First-principles data

Ba2STe in R3m, #160 was studied in DFT (PBEsol), where its unit cell volume (hexagonal axes, 12 atoms) equals 437.0 Å³. MgSnSSe in C2/m, #12 was studied in DFT (PBEsol), where its unit cell volume (16 atoms) equals 354.1 Å³. Within rMS-RPBEl, Al2CTe in I-42d, #122 is found to have a unit cell volume of 302.7 Å³ and a number of atoms in the cell of 16. Within r2SCAN meta-GGA, InAl2As3 in P3m1, #156 is found to have a unit cell volume of 147.9 Å³ and a number of atoms in the cell of 6. Within r2SCAN meta-GGA, Ag2Zn5 in C2/m, #12 is found to have a unit cell volume of 208.2 Å³, a number of formula units Z of 2 and a volume per atom of 14.87 Å³. ZnGaPS in Pmm2 was studied in r2SCAN meta-GGA, where its unit cell volume equals 239.4 Å³, its number of formula units Z equals 3 and its volume per atom equals 19.95 Å³. Sr5C2Te in Pmm2, #25 was studied in r2SCAN meta-GGA, where its unit cell volume equals 3036 Å³, its number of formula units Z equals 10 and its volume per atom equals 37.95 Å³. Within PET-MAD-S 1.6 (machine-learned potential), Ta3B4 in Immm is found to have a unit cell volume of 144.2 Å³, a number of formula units Z of 2 and a volume per atom of 10.30 Å³.